DFT results

When Ca2ZrO4 [I4/mmm] is calculated with rigid-ion Morse (force field), the conventional cell volume is 204.7 Å³ and the number of formula units Z is 2.

When Co<sub>3</sub>Nb<sub>2</sub>O<sub>8</sub> [C2/c, monoclinic] is calculated with PBE+U, the conventional cell volume is 668.2 Å³ and the number of formula units Z is 4.

When RuNi<sub>3</sub>Al<sub>4</sub> [P4/mmm, tetragonal] is calculated with MACE-MPA-0 (machine-learned potential), the conventional cell volume (8 atoms) is 99.42 Å³ and the volume per atom is 12.43 Å³.

We ran r²SCAN on Y5Rh3 [P4/mmm] and found that its conventional cell volume is 192.4 Å³ and its number of formula units Z is 1.

When AlSb [P6<sub>3</sub>/mmc, hexagonal] is calculated with GGA-PBEsol, the conventional cell volume is 92.54 Å³, the number of atoms in the cell is 4 and the volume per atom is 23.14 Å³.

We ran r²SCAN on YHf<sub>2</sub>ZrN<sub>4</sub> [P6<sub>3</sub>/mmc, hexagonal] and found that its conventional cell volume (Z = 2) is 197.8 Å³.

We ran BLYP on rhombohedral CsGeBr<sub>3</sub> (remark: it relaxed far from the starting structure) and found that its conventional cell volume (hexagonal axes) is 694.4 Å³ and its number of atoms in the cell is 15.

We ran r²SCAN on zinc-blende CuCl and found that its conventional cell volume is 153.8 Å³, its number of formula units Z is 4 and its volume per atom is 19.23 Å³.

When MgAg2In [Fm-3m] is calculated with HISS, the conventional cell volume is 302.9 Å³ and the number of atoms in the cell is 16.

When LaSmThAl<sub>6</sub> [P6mm, hexagonal] is calculated with r²SCAN, the conventional cell volume (Z = 1) is 216.4 Å³.

When Cr<sub>4</sub>ReB<sub>3</sub> [I4/mcm, tetragonal] is calculated with r²SCAN, the conventional cell volume (32 atoms) is 313.9 Å³.

When B2 RuSc [Pm-3m] is calculated with GGA-PBEsol, the conventional cell volume (2 atoms) is 31.84 Å³.